Simulation summary

Q: What does PBEsol+D3(BJ) give for Sr₂CaMgCl₈ in #65 (remark: doubtful: it includes the strain energy of another functional's geometry)?
A: The ΔE_f is -2.51 eV per atom.

Task: estimate the HISS result for a CaPtH₄(001) slab in #71 (10.2 Å slab).
Answer: E_vac − E_CBM 4.38 eV

Task: estimate the hybrid DFT (HSE06) result for KB₅O₆(OH)₄·2H₂O in #41.
Answer: computed minimum direct band gap 7.57 eV and computed band-gap energy (incl. SOC) 7.57 eV

Task: estimate the r²SCAN+rVV10 result for the Rb₂HgO₂(001)/CuPN₂(101) interface.
Answer: interfacial work of separation 0.86 J/m^2, shortest interfacial contact distance 1.87 Å and potential step due to the interface dipole -3.13 eV

Q: What does DFT (PBEsol) give for BaIrGa₂ in #166?
A: The average volume per atom is 23.0 Å3/atom.

Task: estimate the HSEsol result for TiTaRuCo₃ in #160.
Answer: computed band gap 0.00 eV

Task: estimate the DFT (r2SCAN) result for Zr2V2Rh in I4/mmm.
Answer: principal EFG component V_zz at the Zr site 2.15 ×10²¹ V/m², η_Q(Zr) 0.02, magnitude of the Zr quadrupole coupling constant 9.16 MHz, highest Zr NQR frequency 2.75 MHz, principal EFG component V_zz at the V site 2.25 ×10²¹ V/m² and η_Q(V) 0.35

Task: estimate the hybrid DFT (HSE06) result for Cu3In2GaSe6 in C2.
Answer: lattice thermal conductivity (LTC) along the highest-LTC direction, HSE06-BTE, 300 K 5.37 W m-1 K-1

Q: What does DFT (r2SCAN) give for BaZn₂P₂ in #164?
A: The computed band gap is 0.87 eV.

Q: What does r²SCANh give for defect chalcopyrite CdIn₂Te₄?
A: The ΔE_f is -0.55 eV per atom.

Q: What does DFT (r2SCAN) give for Pd₂RhSn in #119?
A: The DOS at E_F with SOC is 0.40 per eV per atom.

Task: estimate the DFT (r2SCAN) result for TaV2O6 in P42/mnm.
Answer: mass density 6.64 g/cm^3, decomposition energy (negative if stable) 8 meV atom⁻¹, cohesive energy per atom 6.65 eV per atom and D(E_F) 0.33 per eV per atom